First-principles data

Q: What does r2SCAN+rVV10 with HSE06 band edges give for the Ru(0001)/ZrNCl monolayer junction (remark: this method failed a lab check: a barrier's change between two contacts, against spectra)?
A: The electron barrier is 0.034 eV and the hole barrier is 2.847 eV.

Q: What does r2SCAN with hybrid band edges give for the amorphous Dy0.9Al0.1O0.91N0.39/GaN insulator-semiconductor interface (remark: a learned potential made the glass; this method failed a lab check: barrier for electrons; 4f levels left out)?
A: The electron barrier is 0.804 eV.

Q: What does r2SCAN+rVV10 with HSE06 band edges give for the W(110)/HfSe2 monolayer junction (remark: this method failed a lab check: a barrier's change between two contacts, against spectra)?
A: The electron barrier is 0.25 eV and the hole barrier is 0.886 eV.

Q: What does r2SCAN with HSE06 band edges give for CrSi on AlN(0001) (remark: this method failed its lab check)?
A: The electron barrier is 2.48 eV and the hole barrier is 3.13 eV.

Task: estimate the r2SCAN+rVV10 with HSE06 band edges result for a film of Fe(100) on Ba2MgWO6(100) (remark: this method failed a lab check: a barrier's change between two metals on one substrate).
Answer: electron barrier 1.25 eV and hole barrier 3.04 eV

Q: What does r2SCAN with HSE06 band edges give for TiCr2 on AlGaAs2(001) (remark: this method failed its lab check)?
A: The electron barrier is 0.76 eV and the hole barrier is 0.98 eV.

Q: What does r2SCAN+rVV10 with HSE06 band edges give for P63/mmc NiAs(10-10) on P2/c InNbO4(010) (remark: this method failed a lab check: a barrier's change between two metals on one substrate)?
A: The electron barrier is 1.76 eV and the hole barrier is 3.11 eV.

Q: What does r2SCAN+rVV10 with HSE06 band edges give for a film of Cr(100) on Dy2O3(110) (remark: this method failed a lab check: a barrier's change between two metals on one substrate; 4f levels left out)?
A: The electron barrier is 0.98 eV and the hole barrier is 4.51 eV.